DFT results

formula  space group  functional  unit cell volume [Å³]  number of formula units Z  volume per atom [Å³]
SnHfS4  P-3m1  r2SCAN+D3(BJ)  271.0  2  22.58